Calculated properties

| formula | space group | theory | bulk modulus [GPa] |
|---|---|---|---|
| BaYPd4In2 | P-6m2 | r²SCAN | 70 |
| Sr2NiZn | R3m | r2SCAN+rVV10 | 26 |